BaAl2Ge2 (space group I4/mmm); BEEF-vdW (remark: doubtful: it relaxed to a cell whose proportions differ from the given one's by over 8%); cell volume V: 241.3 Å³; number of atoms in the cell: 10; volume per atom: 24.13 Å³
MgIn2Se4 (space group R-3m); CHGNet 0.3.0+D3(BJ) (machine-learned potential); cell volume V (hexagonal axes, Z = 3): 558.7 Å³; volume per atom: 26.61 Å³
CaRhFeP2 (space group F222); r2SCAN; cell volume V (20 atoms): 298.9 Å³
Y5ScNi2Zn4 (space group C2/m); PBEsol; cell volume V: 480.7 Å³; number of formula units Z: 2
Nb2Tl (space group I4/mmm); MS1; cell volume V: 116.4 Å³; number of formula units Z: 2
GeSiB2As4O13 (space group P1); r2SCAN0; cell volume V (21 atoms): 331.0 Å³
SrLa4Se5 (space group C2/m); r2SCAN+rVV10; cell volume V (20 atoms): 568.8 Å³
WPtNi (space group Imm2); PBEsol; cell volume V (6 atoms): 81.54 Å³
LaBiAl2O6 (space group Imm2); MACE-MPA-0 (machine-learned potential); cell volume V: 228.1 Å³; number of atoms in the cell: 20; volume per atom: 11.41 Å³
ordered Sn0.5Ge0.5 (space group P63/mmc); PET-OMAD-S (machine-learned potential); cell volume V: 94.33 Å³; number of atoms in the cell: 4
Mg3HgTe4 (space group P-43m); r2SCAN; cell volume V (8 atoms): 272.9 Å³
niobium arsenide (space group Cmcm); SevenNet-0 (machine-learned potential); cell volume V: 423.3 Å³; number of atoms in the cell: 24
TiNiGe (space group Pnma); r2SCAN; cell volume V (12 atoms): 164.5 Å³
CdZnS2 (space group R3m); PBEsol; cell volume V (hexagonal axes): 261.8 Å³; number of atoms in the cell: 12; volume per atom: 21.82 Å³
ZnGa2GeO6 (space group R3); HSE06; cell volume V (hexagonal axes): 288.6 Å³; number of formula units Z: 3
Ge2As2Te5 (space group P-3m1); optB86b-vdW; cell volume V (9 atoms): 247.4 Å³; volume per atom: 27.49 Å³
Ag3NO3Se (space group R3c); MACE-MPA-0 (machine-learned potential); cell volume V (hexagonal axes, Z = 6): 760.6 Å³
ZnBe3Te4 (space group P-43m); r2SCAN+rVV10; cell volume V (8 atoms): 190.5 Å³
LaMgAg (space group P-62m); r2SCAN; cell volume V: 237.0 Å³; number of atoms in the cell: 9
NbAuAl (space group I4mm); PBEsol; cell volume V (6 atoms): 97.78 Å³
K2ErBiSe4 (space group P2/m); r2SCAN+rVV10; cell volume V (Z = 1): 231.6 Å³
lanthanum fluorosulfide (space group P63/mmc); r2SCAN; cell volume V: 282.0 Å³; number of formula units Z: 4
GaAlTe2 (space group Pnma); r2SCAN+rVV10; cell volume V: 471.2 Å³; number of formula units Z: 4
Al2Se3 (space group Cm); PBEsol (remark: doubtful: it relaxed to a cell whose proportions differ from the given one's by over 8%); cell volume V: 245.5 Å³; number of formula units Z: 2
PtIrF8 (space group P21); PBE; cell volume V (20 atoms): 349.2 Å³; volume per atom: 17.46 Å³
FeCoNi4 (space group Pmm2); r2SCAN; cell volume V (Z = 1): 64.62 Å³
BaSr2Li4 (space group Immm); HISS (remark: doubtful: it relaxed to a cell whose proportions differ from the given one's by over 8%); cell volume V (Z = 2): 564.4 Å³; volume per atom: 40.31 Å³
NaIn5Se8 (space group F-43m); r2SCAN+rVV10; cell volume V (56 atoms): 1497 Å³
Rb2NiOsO6 (space group P-3m1); r2SCAN+U; cell volume V (10 atoms): 159.8 Å³
MnRh (space group Pmma); SevenNet-l3i5 (machine-learned potential) (remark: not the ground state); cell volume V (4 atoms): 52.00 Å³; volume per atom: 13.00 Å³
Mg2WMoN4 (space group P-6m2); r2SCAN; cell volume V (8 atoms): 77.41 Å³; volume per atom: 9.677 Å³
Cs2KInCl6 (space group R-3); r2SCAN; cell volume V (hexagonal axes, 30 atoms): 990.7 Å³